Simulation summary

DFT (PBEsol) run on Sc₈As₃PSe₄ in R-3m, No. 166 finished: conventional cell volume (hexagonal axes) = 939.2 Å³, number of formula units Z = 3
DFT (r2SCAN) run on YTaPb in P4/nmm, No. 129 finished: conventional cell volume (6 atoms) = 146.2 Å³
vdW-DF-C09 run on La₂GeBr₂ in P-3m1, No. 164 finished: conventional cell volume = 158.8 Å³, number of formula units Z = 1
r2SCAN+rVV10 run on HgGeSe in P2₁/m, No. 11 finished: conventional cell volume = 152.8 Å³, number of atoms in the cell = 6
DFT (r2SCAN) run on BaCrSe₂ in Pmmn, No. 59 finished: conventional cell volume = 221.1 Å³, number of atoms in the cell = 8
revTPSS run on TmPt₂ in Fd-3m, No. 227 finished: conventional cell volume (Z = 8) = 430.3 Å³
DFT (r2SCAN) run on HgGaF5 in C2/c finished: conventional cell volume = 389.2 Å³, number of formula units Z = 4
DFT (r2SCAN) run on TiMo₂S₄ in C2/m, No. 12 finished: conventional cell volume = 235.8 Å³, number of atoms in the cell = 14, volume per atom = 16.84 Å³